Simulation summary

formula & symmetry & case & functional & result \\
\hline
R-3m CuInO2(01-12) on P63mc CdBr2(0001) [4H polytype] & - & - & r2SCAN+rVV10 & work of separation W$_{sep}$ 0.348 J/m²; minimum interfacial distance 3.11 Å; interface dipole Δ 0.455 eV \\
ScAl4N5 & Immm & -2.4% biaxial strain in the (001) plane & MACE-MPA-0 (machine-learned potential) & strain energy per atom 17.55 meV/atom; average in-plane stress (tensile positive) -13.37 GPa \\
orthorhombic InP$_5$ & Pmc2$_1$ & - & HSE06 with spin–orbit coupling & intrinsic conductivity normalised by the relaxation time τ at 600 K 0.0011 ×10¹⁸ per Ω m s; intrinsic conductivity normalised by the relaxation time τ at 900 K 0.036 ×10¹⁸ per Ω m s \\
tetragonal Sc$_3$O$_4$Br & P4/mmm & - & MACE-MPA-0 (machine-learned potential) & min. optical phonon freq. at Γ (imag. as negative) -53.54 cm^-1 \\
orthorhombic Y$_5$FeAu$_2$ & Pbam & - & DFT-r2SCAN & net magnetization 0.00 μB per atom \\
monoclinic NiVO$_4$ & C2/m & at 600 K & r2SCAN+U & a-axis lattice thermal conductivity 5.7 W/(m K); κ$_{lat}$ (b axis) 6.1 W/(m K); lattice part of the thermal conductivity along c 3.2 W/(m K) \\
tetragonal BeSnSb$_2$ & I$\bar{4}$2d & - & perturbation theory (r2SCAN) & electronic contribution to the dielectric constant as entered in AMSET 14.0 \\
hexagonal Sc$_3$Ru$_3$GeSi$_2$ & P$\bar{6}$2m & - & DFT-r2SCAN & ρλ product along the least favorable axis 256 ×10⁻¹⁶ Ω m² \\